At the r2SCAN+rVV10 with independent particles and HSE06's gap, where absorption reaches 1 per μm level, the potassium copper indium selenide K2CuIn3Se6 (C2/c) (r2SCAN+rVV10 optimized structure) shows a computed optical band gap of 1.88 eV. According to r2SCAN+rVV10 with independent particles and HSE06's gap, where absorption reaches 1 per μm, the indium iodide InI (Cmcm) (r2SCAN+rVV10 optimized structure) (remark: by direct transitions alone, 0.25 eV above the indirect gap) has a computed optical band gap of 1.66 eV.